| compound | space group | method | L* | a* coordinate in CIELAB color space | CIELAB b* | metric chroma C*_ab |
|---|---|---|---|---|---|---|
| Zn6Au5Ag | No. 65 | r2SCAN meta-GGA | 85 | 4 | 1 | 4 |
| RhGa3 | Cmcm | r2SCAN meta-GGA | 76 | 1 | -1 | 1 |
| NiPrP | No. 194 | r2SCAN meta-GGA | 65 | 2 | 6 | 7 |
| Zn4AuAg5 | No. 12 | r2SCAN meta-GGA | 90 | 0.00 | 1 | 1 |